Formula & Space group & Theory & Result \\
\hline
AuTeI & P2$_1$/c & GGA-PBE & density 6.63 g/cm³; energy above competing phases -36 meV/atom; cohesive energy 2.40 eV/atom \\
RbMn$_2$Sb$_2$ & I4/mmm & r²SCAN & density 5.10 g/cm³; energy above competing phases 2 meV/atom; cohesive energy 2.87 eV/atom; states at Fermi level 0.29 per eV per atom \\
Ba3ReO2N3 & C2/m & r²SCAN & density 6.73 g/cm³; energy above competing phases -102 meV/atom; cohesive energy 5.46 eV/atom \\
TlFe(SeO$_4$)$_2$ & P321 & r²SCAN & density 4.79 g/cm³; cohesive energy 3.78 eV/atom \\